First-principles data

Within HSE, a Cl substitutional on C (Cl_C) in 3C-SiC (F-43m, No. 216) is found to have a net spin moment (charge +3) of 0 μB, a net spin moment (charge +2) of 1 μB and a net spin moment (charge +1) of 0 μB.
Within HSE, a vacancy–B defect pair (V_As–B_Ga) in GaAs (remark: B_Ga–v_As can rearrange into a lower defect) is found to have a net spin moment (charge +3) of 0 μB and a net spin moment (charge +1) of 0 μB.
Mo on In's site next to interstitial F in bixbyite In2O3 (Ia-3) was studied in HSE (remark: Mo_In–F_i(+2) is lower with its parts further apart), where its net spin moment (charge +2) equals 0 μB.
Within HSE, a vacancy–Ca defect pair (V_Y–Ca_Y) in C-type Y2O3 (remark: the host may rearrange around Ca_Y–v_Y(-1)) is found to have a net spin moment (charge -1) of 1 μB.
Within HSE, a P–Ge defect pair (P_C–Ge_C) in C (Fd-3m, No. 227) is found to have a net spin moment (charge +1) of 0 μB and a net spin moment (charge 0) of 1 μB.
Within HSE, a Li–Ca defect pair (Li_Ga–Ca_Ga) in GaN (remark: the host may rearrange around Ca_Ga–Li_Ga(0)) is found to have a net spin moment (charge 0) of 1 μB.
Within HSE, a H–C defect pair (H_i–C_N) in AlN is found to have a net spin moment (charge +1) of 1 μB, a net spin moment (charge 0) of 0 μB and a net spin moment (charge -2) of 0 μB.